First-principles data

Sr3CaN2Br2 (Pm) by PBEsol => relative permittivity εr (electronic contribution, averaged over directions) 5.135, average linear CTE at 300 K 16.70 ×10⁻⁶ K⁻¹, mean Gruneisen parameter ⟨γ⟩ (300 K) 1.553, heat capacity at constant pressure (300 K) 189.84 J/(mol K), entropy (298.15 K) 272.64 J/(mol K), static refractive index n(0) averaged over directions 2.266
orthorhombic SiCO₄ (C222₁) by PBEsol => relative permittivity εr (electronic contribution, averaged over directions) 2.780, average linear CTE at 300 K 8.827 ×10⁻⁶ K⁻¹, mean Gruneisen parameter ⟨γ⟩ (300 K) 0.645, heat capacity at constant pressure (300 K) 80.22 J/(mol K), entropy (298.15 K) 68.64 J/(mol K), static refractive index n(0) averaged over directions 1.667